* tetragonal GaMgBa₆ in I4/mmm, No. 139: r2SCAN meta-GGA magnetic moment 0.00 μB per atom
* TlNdTe2 in R-3m: r2SCAN+rVV10 (remark: 4f moments left out) magnetic moment 0.00 μB per atom
* cubic GaTiCo₂ in Fm3̄m, No. 225: rev-vdW-DF2 magnetic moment 0.25 μB per atom; vs experimental value: saturation moment per atom 0.188 μB (L2_1)
* HfTiRu2 in P4/mmm: r2SCAN meta-GGA magnetic moment 0.00 μB per atom
* monoclinic ordered Ge₀.₅Si₀.₅Se₂ in C2/m, No. 12: r2SCAN+rVV10 magnetic moment 0.00 μB per atom
* rhombohedral Cr₂Ca₆N₆H in R3̄, No. 148: r2SCAN meta-GGA magnetic moment 0.00 μB per atom
* Zr4FeAl in P4/mcc: r2SCAN meta-GGA magnetic moment 0.00 μB per atom
* monoclinic Sn₄SiSe₆ in Cc, No. 9: r2SCAN+rVV10 magnetic moment 0.00 μB per atom
* cubic ordered In₀.₈₇₅Al₀.₁₂₅As in F4̄3m, No. 216: HSE06+D3 magnetic moment 0.00 μB per atom
* orthorhombic ZnRh₅ in Cmmm, No. 65: r2SCAN meta-GGA magnetic moment 0.09 μB per atom
* tetragonal Al₄Ni₁₅W in P4/mmm, No. 123: r2SCAN meta-GGA magnetic moment 0.10 μB per atom
* tetragonal CoAgCuBr₄ in I4̄, No. 82: r2SCAN meta-GGA magnetic moment 0.43 μB per atom